First-principles data

With DFT-r2SCAN, we obtain for PuTe2 (P4/nmm) a magnetic moment per atom of 1.69 Bohr magnetons per atom.
Calculations on NaTlFeBr5 (C2/c) with r2SCAN+U+rVV10 shifted to the HSE06 gap yield a calculated absorption onset relative to the band gap of 0.04 eV, a direct optical absorption onset E_onset at 10 μm⁻¹ of 2.61 eV, a coefficient of direct absorption for 589 nm light of 0.00 per μm and an ideal solar cell efficiency for a 0.5 μm thick absorber with direct absorption only of 12.1 %.